Ge2OF5 in C2; r2SCAN+rVV10; crystal density 4.40 g/cm³; E_hull (compound itself excluded from the hull) 211 meV per atom; cohesive energy (E_coh) 4.12 eV/atom; Fermi-level density of states 0.14 per eV per atom
PbZn6Te7 in R3m; DFT (PBEsol); crystal density 5.918 g/cm³; mean nearest-neighbour (NN) spacing 2.659 Å; length of lattice vector a 4.312 Å; lattice parameter c 78.01 Å; average nearest-neighbor distance at the 4-coordinate Zn site 2.635 Å
RbPO3 in P-421c; DFT (r2SCAN); crystal density 3.35 g/cm³; E_hull (compound itself excluded from the hull) 16 meV per atom; cohesive energy (E_coh) 4.96 eV/atom
In3Ga4V9O24 in P-3m1; r2SCAN+U; crystal density 5.43 g/cm³
Ti4ON in I41md; DFT (r2SCAN); crystal density 5.01 g/cm³
amorphous Hf–Al–Zr–O (18.4 at.% Hf, 8.7 at.% Al, 7.7 at.% Zr and 65.2 at.% O); r2SCAN+rVV10 (remark: a learned potential made the glass); volumetric mass density 7.30 g/cm³
GdCuHg10Se4S8 in P1; r2SCAN+rVV10; crystal density 7.39 g/cm³; E_hull (compound itself excluded from the hull) 89 meV per atom; cohesive energy (E_coh) 2.52 eV/atom
V3Ru4Ge in Pmmm; DFT (r2SCAN); crystal density 9.75 g/cm³
CoAlB in Cmcm; DFT (r2SCAN); crystal density 5.32 g/cm³; E_hull (compound itself excluded from the hull) 187 meV per atom; cohesive energy (E_coh) 5.01 eV/atom; Fermi-level density of states 0.35 per eV per atom
Cs3PrN2 in P-421m; DFT (r2SCAN); crystal density 2.58 g/cm³; E_hull (compound itself excluded from the hull) 60 meV per atom; Fermi-level density of states 0.60 per eV per atom
Sc4Pd3Cu in P4/mmm; DFT (r2SCAN); crystal density 6.62 g/cm³; E_hull (compound itself excluded from the hull) -1 meV per atom; cohesive energy (E_coh) 4.79 eV/atom; Fermi-level density of states 0.58 per eV per atom
Ba2LaCrO6 in C2/m; r2SCAN+U; crystal density 6.21 g/cm³
Bi2SiO5 in Pnma; DFT (r2SCAN); crystal density 7.59 g/cm³
Nd5Tl3 in I4/mcm; DFT (r2SCAN) (remark: elastically unstable); crystal density 8.89 g/cm³
Cu4CrTe3Se in Cm; DFT (PBEsol); crystal density 6.598 g/cm³; mean nearest-neighbour (NN) spacing 2.437 Å; length of lattice vector a 8.063 Å; length of lattice vector b 8.167 Å; lattice parameter c 7.065 Å; β (conventional cell) 123.8 deg
MgCoGa2 in Cmcm; DFT (r2SCAN); crystal density 6.09 g/cm³; E_hull (compound itself excluded from the hull) 76 meV per atom; cohesive energy (E_coh) 3.17 eV/atom; Fermi-level density of states 0.52 per eV per atom
Si4Se3S in Pmn21; r2SCAN+rVV10; crystal density 3.87 g/cm³; E_hull (compound itself excluded from the hull) 521 meV per atom; cohesive energy (E_coh) 3.71 eV/atom
BaAu3GaS4 in P21/c; DFT (r2SCAN); crystal density 6.65 g/cm³; E_hull (compound itself excluded from the hull) 22 meV per atom; cohesive energy (E_coh) 3.86 eV/atom
Sc2WO5 in Pmm2; DFT (r2SCAN); crystal density 5.78 g/cm³; E_hull (compound itself excluded from the hull) 265 meV per atom; cohesive energy (E_coh) 6.73 eV/atom; Fermi-level density of states 0.26 per eV per atom
Mg3Be2(CN2)5 in C2/m; DFT (r2SCAN); crystal density 2.06 g/cm³; E_hull (compound itself excluded from the hull) 113 meV per atom; cohesive energy (E_coh) 5.51 eV/atom
La2CuGaO6 in R-3; DFT (r2SCAN); crystal density 7.18 g/cm³; E_hull (compound itself excluded from the hull) 37 meV per atom; cohesive energy (E_coh) 5.74 eV/atom
Cs4AgSb2Cl12 in P4/mmm; HSEsol; crystal density 3.80 g/cm³; E_hull (compound itself excluded from the hull) 17 meV per atom
HgGa4As4Se in R3m; DFT (r2SCAN); crystal density 5.97 g/cm³; E_hull (compound itself excluded from the hull) 14 meV per atom; cohesive energy (E_coh) 2.99 eV/atom
MgNH in P6/m; DFT (r2SCAN); crystal density 1.84 g/cm³